DFT results

r2SCAN+rVV10 run on SnGe7O8 [Cm, monoclinic] finished: cell volume V (32 atoms) = 505.7 Å³
DFT (r2SCAN) run on AgPd4 [R-3m, rhombohedral] finished: unit cell volume (hexagonal axes, Z = 3) = 230.4 Å³, volume per atom = 15.36 Å³
mBEEF run on vanadium digermanide (VGe2) [I4/mmm, tetragonal] finished: unit cell volume = 84.94 Å³, number of atoms in the cell = 6
PET-OMat-S (machine-learned potential) run on Ga2In2N3As [R3m, rhombohedral] finished: unit cell volume (hexagonal axes) = 399.5 Å³, number of formula units Z = 3